First-principles data

We ran r2SCAN+rVV10 on K2Pb2US6 (C2/m) and found that its mean Bader basin volume (K) is 21.8 Å³, its mean Bader basin volume (Pb) is 24.9 Å³, its mean Bader basin volume (U) is 17.5 Å³ and its mean Bader basin volume (S) is 33.1 Å³.
When Ga₃RuBa (Pm-3m, cubic) is calculated with r2SCAN (remark: metallic, and in good metals electrons carry most of the heat), the bulk over shear modulus is 1.74, the longitudinal sound speed is 4.69 km/s, the transverse sound speed is 2.68 km/s, the mean sound speed is 2.98 km/s, the Debye temperature is 314 K and the minimum lattice thermal conductivity is 0.70 W/(m K).
We ran r2SCAN+U on CrCa₂F₈ (P-1, triclinic) and found that its site moments (Cr) is 1.61 μB.
We ran r2SCAN on Li3Cr2TiS6 (C2/m) and found that its formation energy is -1.4 eV per atom.